r2SCAN gives U2Co2Sn (P4/mbm) an absorption of a small sphere in water (400 to 700 nm) of 12 μm²/μm³ and an absorption of a small sphere in water (700 to 1350 nm) of 4.2 μm²/μm³.
r2SCAN+rVV10 predicts that triclinic AuN2Te (P-1) has an elastic constant (C24) of 0.8 GPa, an elastic constant (C25) of 0.0 GPa, an elastic constant (C26) of -1.2 GPa, an elastic constant (C34) of -0.1 GPa, an elastic constant (C35) of 0.0 GPa and an elastic constant (C36) of -0.6 GPa.
r2SCAN predicts that SrAuSn (C2/m) has a unscreened plasma energy of free electrons of 3.82 eV, a least unscreened plasma energy over polarisations of 3.02 eV, a lowest plasmon of 11.59 eV, a sunlight absorbed by an opaque piece of 47 %, a daylight through a 10 nm film of 23 % and a width of hyperbolic range of 0.00 eV.
r2SCAN gives tetragonal TaNi7As2 (I4/mmm) an interband ε2 (3 eV) of 13 and an interband ε2 (5 eV) of 6.4.
LDA predicts that monoclinic CrGaSe3 (P21/m) ((010)-layered antiferromagnetic order) has a largest spin moment on one atom of 3.108 μB.
r2SCAN with HSE06 band edges predicts that HfOs on InGaP2(001) (remark: this method failed its lab check) has an electron barrier of 0.76 eV and a hole barrier of 0.97 eV.
r2SCAN predicts that YNiIn2 (Cmcm) has an electrons per atom (filled shells, Y 4d) of 2.1, a band centre from the Fermi level (filled shells, Y 4d) of -2.18 eV, an electrons per atom (filled shells, Ni 3d) of 8.9, a band centre from the Fermi level (filled shells, Ni 3d) of -1.70 eV, an electrons per atom (filled shells, In 5s) of 1.1 and a band centre from the Fermi level (filled shells, In 5s) of -6.02 eV.
r2SCAN+rVV10 predicts that non-crystalline GeSiSeS (atomic ratio Ge:Si:Se:S = 19:28:40:13) (remark: a learned potential made the glass) has a density of 3.492 g/cm³, a Young's modulus of 26.876 GPa, a mean coordination of 2.930, a mean bond length of 2.336 Å and a formation energy of -0.280 eV/atom.
r2SCAN predicts that cubic La2IrPd (Fm-3m) has a density of states within about 0.4 eV of the Fermi level of 0.557 states/eV per atom.
r2SCAN+U gives rhombohedral CeNb6Cl18 (R-3) an energy above hull of 0.0 meV/atom and a density of 3.28 g/cm³.
LDA gives orthorhombic AgCu3 (Pmmn) (remark: doubtful: it includes the strain energy of another functional's geometry) an energy of formation of 0.1 eV/atom.
r2SCAN predicts that orthorhombic K2NaThF8 (Pmmm) has a theoretical band gap of 2.1 eV.
r2SCAN gives neutral V_{O} in monoclinic Nb2(PO4)3 (C2/c) (Wyckoff site 8f, x = 0.07, y = 0.43, z = 0.92, O-rich chemical potential) a unrelaxed formation energy of 5.45 eV and a change of net moment of 0.0 μB.
r2SCAN predicts that Ag3(PO4)2 (P21/c) has an energy above hull of 21 meV/atom, a cohesive energy of 4.30 eV/atom and a density of 4.99 g/cm³.
HSE06 with spin–orbit coupling gives p-type conduction in monoclinic SrVO2(PO4) (P21/c) (remark: The holes are so heavy that they may hop rather than move in bands, which the calculation assumes) a Seebeck coefficient at 600 K (doping 1e+18 per cm³) of 762 μV/K, a Seebeck coefficient at 600 K (doping 1e+19 per cm³) of 563 μV/K, a Seebeck coefficient at 600 K (doping 1e+20 per cm³) of 366 μV/K and a Seebeck coefficient at 600 K (doping 1e+21 per cm³) of 176 μV/K.
r2SCAN predicts that Ba(SH)2 (P-3m1) has a r2SCAN gap without the coupling of 3.52 eV.
r2SCAN+U shifted to the HSE06 gap gives tetragonal AgMnF6 (I4/mmm) a refractive index at long wavelengths of 1.78, an electronic permittivity of 3.17, a refractive index at 589 nm of 1.97, a birefringence at long wavelengths of 0.151, a birefringence at 589 nm of 0.321 and an onset of direct absorption at 1 per μm of 2.21 eV.
r2SCAN gives Zr2Ti4Ga3N3 (C2/c) an electrons per atom (filled shells, Ga 4p) of 2.4, a band centre from the Fermi level (filled shells, Ga 4p) of -3.31 eV, an electrons per atom (filled shells, N 2p) of 4.1 and a band centre from the Fermi level (filled shells, N 2p) of -5.53 eV.
HSE06 predicts that HgNb2O6 (C2/m) has a theoretical least direct gap of 4.16 eV, a theoretical band gap with spin-orbit coupling of 3.57 eV and a theoretical least direct gap with spin-orbit coupling of 4.12 eV.
harmonic phonons (r2SCAN, with PBEsol+U's Born charges) gives monoclinic Li5Zn2Ni3In5O15 (Cm) a zero-point energy by r2SCAN of 58.8 meV per atom, a top of the phonon spectrum by r2SCAN of 647 cm⁻¹, a lowest phonon among the waves that double the cell (negative if imaginary) by r2SCAN of 31 cm⁻¹, a ratio of the lowest phonon gap's upper edge to its lower (1 if there is no gap) by r2SCAN of 1 and a harmonic heat capacity per volume at 298 K by r2SCAN of 3.13 MJ/(m³·K).
r2SCAN predicts that cubic PdInSb (F-43m) has a shear modulus of 24 GPa and a Young's modulus of 65 GPa.
r2SCAN gives O 1s core-level photoemission in hexagonal barium aluminum oxide (P63) (reference: IrO2, in space group 136) a binding energy from the valence band top of 528.29 eV, a binding energy shift of -1.71 eV, an initial state part of the shift of -4.28 eV and a screening part of the shift of 2.57 eV.
r2SCAN+rVV10 gives a film of V (100) on MgO (100), coincidence cell 2 (remark: this method failed a lab check: work of separation) a work of separation of 0.988 J/m².
PBE0 gives Zn on Y's site in cubic Y2O3 (Ia-3) (remark: some electrons of Zn_Y(-3) may be the host's own) a transition level above valence band (-1/-3) of 5.73 eV.